Simulation summary

Compound, Symmetry, System, Functional, Remark, Result
LiCaPd intermetallic, Pnma, -, DFT-r2SCAN, -, volume per atom 20.9 Å^3/atom
La2Zn3In2 intermetallic, C2/m, -, DFT-r2SCAN, -, ħω_p 3.65 eV; rms band velocity at the Fermi level 4.88 ×10⁵ m/s; ρλ 19.4 ×10⁻¹⁶ Ω m²; min. plasma freq. 3.31 eV; maximum plasma energy ħω_p 3.93 eV; ρλ product along the best axis 17.3 ×10⁻¹⁶ Ω m²
YBi3S6, P21/m, -, r2SCAN+rVV10, -, distance to the convex hull 19 meV per atom; cohesive energy 3.97 eV atom⁻¹; density 6.02 g/cc; formation energy per atom including spin-orbit coupling -0.835 eV atom⁻¹
plutonium silicide Pu3Si2, P4/mbm, "Ga(Si), 1 in every 12 substituted", DFT-r2SCAN, -, "near-Fermi-level density of states (DOS, window half-width ≈ 0.4 eV) 1.568 states/eV per atom; electron spin polarization in an energy window around EF 69.33 %; total spin magnetic moment of the cell 101.3 μ_B; maximum local spin moment 5.460 μ_B"
Tc3Se4I, P21/c, "Tc vacancy, site 4e at 0.04 0.06 0.66, in the growth that favours it most", r2SCAN+rVV10 with HSE06 band edges, further charges may be stable, formation energy in the +2 charge state with the Fermi level at the valence band maximum 4.14 eV; formation energy in the +1 charge state with the Fermi level at the valence band maximum 3.74 eV; formation energy in the 0 charge state with the Fermi level at the valence band maximum 4.00 eV; formation energy in the -1 charge state with the Fermi level at the valence band maximum 4.80 eV; formation energy in the -2 charge state with the Fermi level at the valence band maximum 6.05 eV; formation energy in the -3 charge state with the Fermi level at the valence band maximum 8.18 eV
"amorphous germanium-arsenic-antimony-tellurium (14 at.% Ge, 8 at.% As, 14 at.% Sb and 64 at.% Te)", -, -, r2SCAN+rVV10, a learned potential made the glass; this method failed its lab check; its conductivities tend to be low, vibrational thermal conductivity at 600 K in the Allen–Feldman model 0.146 W m⁻¹ K⁻¹
Cd3ZnS4, P-43m, "N on S's site, in the growth that favours it most", r2SCAN with HSE06 band edges, -, formation energy in the +3 charge state with the Fermi level at the valence band maximum 2.50 eV; formation energy in the +2 charge state with the Fermi level at the valence band maximum 2.69 eV; formation energy in the 0 charge state with the Fermi level at the valence band maximum 3.37 eV; formation energy in the -1 charge state with the Fermi level at the valence band maximum 4.04 eV
barium calcium telluride BaCa2Te3, P-3m1, -, r2SCAN+rVV10, -, distance to the convex hull 25 meV per atom; cohesive energy 4.33 eV atom⁻¹; density 4.69 g/cc; formation energy per atom including spin-orbit coupling -1.956 eV atom⁻¹
Cd2ScZn intermetallic, F-43m, -, DFT-PBEsol, -, frequency of the lowest Γ-point optical mode (negative values denote imaginary frequencies) 118.9 cm^-1; total EPC strength λ 0.301; conduction-electron mean free path at 300 K 9.964 nm
TiNbRh6Ga4, Cmmm, -, DFT-HSE06, -, calculated energy band gap 0.00 eV
Y2NiAuAl4, Amm2, -, DFT-r2SCAN, -, elastic constant C44 61.4 GPa; elastic constant C55 62.5 GPa; elastic constant C66 103 GPa
breathing pyrochlore Cr4InLiS8, -, -, derived from Berry phases for the Born charges (r2SCAN), -, average In BEC 3.04 e
CaV2HP3O12, P21/c, -, r2SCAN+U, -, "3d orbital population per V atom (occupied states) 3.0; vanadium 3d band centre (filled states only, valence band top at zero) -2.30 eV; 1s orbital population per H atom (occupied states) 0.4; hydrogen 1s band centre (filled states only, valence band top at zero) -9.15 eV; 3p orbital population per P atom (occupied states) 1.0; phosphorus 3p band centre (filled states only, valence band top at zero) -6.72 eV"
IrIn3, P42/mnm, -, DFT-r2SCAN, -, Fermi-level DOS including spin-orbit effects 0.20 per eV per atom
zinc gallium hafnium nitride ZnGaHfN3, Cc, -, DFT-PBEsol, -, ΔHf -0.81 eV atom⁻¹
C12H15N3S, P-1, -, DFT-r2SCAN, -, r2SCAN band gap without spin-orbit coupling 2.98 eV
BiAg3Rb2CsSb, R3m, -, DFT-r2SCAN, -, bulk modulus B0 18 GPa
Sc4PdZnAl2 intermetallic, R-3m, -, DFT-r2SCAN, -, principal component of the electric field gradient at the palladium site 1.55 ×10²¹ V/m²; EFG asymmetry (Pd) 0.00; magnitude of e²qQ/h at the Pd site 24.7 MHz; highest nuclear quadrupole resonance frequency of palladium 7.41 MHz; principal component of the electric field gradient at the zinc site -0.56 ×10²¹ V/m²; EFG asymmetry (Zn) 0.00
half-Heusler RhHfAs, -, -, DFT-r2SCAN, -, band-gap shift per unit pressure 47.9 meV/GPa; calculated dE_g/d ln V -7.93 eV; calculated slope of the minimum direct gap vs. ln(V/V0) -7.93 eV; inverse volume compressibility 165 GPa
Bi2AgGeTe4, P2/m, -, r2SCAN+rVV10, -, shortest Ag–Te distance 2.98 angstrom; shortest Ge–Te distance 2.98 angstrom; shortest Bi–Te distance 3.16 angstrom
barium iridium oxide Ba5Ir6O18, Im-3, (110) surface, DFT-r2SCAN, perhaps lowered by a distortion, surface energy σ 0.90 J m-2
bismuth scandium oxide BiScO3, Pnma, -, DFT-r2SCAN, -, elastic constant C11 259 GPa; elastic constant C12 109 GPa; elastic constant C13 115 GPa; elastic constant C22 251 GPa; elastic constant C23 113 GPa; elastic constant C33 257 GPa
Ta2Fe5AlB2, P4/mbm, -, DFT-r2SCAN, -, shortest Fe–B distance 2.04 angstrom; shortest Ta–B distance 2.45 angstrom; shortest Fe–Al distance 2.46 angstrom
HoCo4B4, P42/nmc, -, DFT-r2SCAN, -, (ρλ)_max (worst transport axis) 49.8 ×10⁻¹⁶ Ω m²